Crystal; Symmetry; Functional; Result
Li2YScTe4; P-1; DFT-r2SCAN; cell volume V (Z = 2) 435.6 Å³
hexagonal Bi2Ge2Te5; P-3m1; r2SCAN+D4; "cell volume V 281.7 Å³; number of formula units Z 1"
KLaGe₂O₆; Imm2; MACE-MPA-0 (machine-learned potential); cell volume V (Z = 2) 228.8 Å³
LaY₅Bi₆; C2/m; PET-MAD-S 1.6 (machine-learned potential); cell volume V (24 atoms) 778.8 Å³
Ba₄SeSH₄; Cmmm; B1WC; "cell volume V 450.0 Å³; number of formula units Z 2"
In₃Al₂P₂As₃; R3m; r2SCAN+D3(BJ)-ATM+SOC; "cell volume V (hexagonal axes) 743.5 Å³; number of atoms in the cell 30"
ZrTiSi₄; C2/m; DFT-PBEsol; "cell volume V (24 atoms) 364.1 Å³; volume per atom 15.17 Å³"
Hf₂TiNb₄N₇; Imm2; DFT-PBEsol; "cell volume V 297.0 Å³; number of formula units Z 2"
FeGa₆Ge₂; P-62m; DFT-r2SCAN; "cell volume V 148.5 Å³; number of atoms in the cell 9"
Mg₂N; R-3m; rev-vdW-DF2; "cell volume V (hexagonal axes, 9 atoms) 144.0 Å³; volume per atom 16.00 Å³"
LiLaTe₂; R-3m; SCAN+rVV10; "cell volume V (hexagonal axes) 377.6 Å³; number of formula units Z 3; volume per atom 31.47 Å³"
LaBi; Fm-3m; RPBE; "cell volume V (8 atoms) 303.7 Å³; volume per atom 37.96 Å³"
Y2Pt5Ge3; Ibam; DFT-r2SCAN; "cell volume V 727.6 Å³; number of atoms in the cell 40"
MoRu; Cmmm; DFT-r2SCAN; cell volume V (Z = 4) 117.0 Å³
SrCrU₂N₅; Immm; DFT-r2SCAN; cell volume V (Z = 2) 241.7 Å³
Hg₇S₂Se₂Te₃; C2/m; MACE-MPA-0 (machine-learned potential); "cell volume V 735.6 Å³; number of formula units Z 2"
LuYCl₆; P2₁/c; r2SCAN+rVV10; cell volume V (16 atoms) 442.6 Å³
(SF₃)(AsF₆); P6₃; r2SCAN+D4; cell volume V (Z = 2) 328.7 Å³
C₆Al₂Cl₁₀N₂Te₄; P-1; r2SCAN+D3(BJ); cell volume V (Z = 1) 596.2 Å³
Ga₂AlP₃; I-4m2; DFT-PBEsol; cell volume V (12 atoms) 242.8 Å³
Ti₉O₁₇; Cm; DFT-r2SCAN; "cell volume V (52 atoms) 597.0 Å³; volume per atom 11.48 Å³"
Pd4Pt4Ag; I4/mmm; DFT-r2SCAN; "cell volume V 274.7 Å³; number of atoms in the cell 18"
TiPtPb; F-43m; DFT-PBEsol; "cell volume V 245.0 Å³; number of formula units Z 4"
ZnSc₈Ti₉N₁₈; P-31m; DFT-r2SCAN; "cell volume V 369.0 Å³; number of formula units Z 1"